BaCu₂O₂ (I4₁/amd) (+2% uniaxial strain along [100]) was studied in DFT (PBEsol), where its direction-averaged hole mass mh (harmonic mean) equals 0.843 m_e, its energy relative to the unstrained structure equals 1.291 meV atom⁻¹ and its uniaxial normal stress (compression negative) equals 1.431 GPa. Within DFT-LDA, GaPS2Se2 (C2) is found to have a direction-averaged hole mass mh (harmonic mean) of 0.533 m_e, a G_VRH of 18.17 GPa, a Hill-averaged Young's modulus of 45.07 GPa, a ν_VRH of 0.240 and an isotropic aggregate VP of 3.669 km s⁻¹.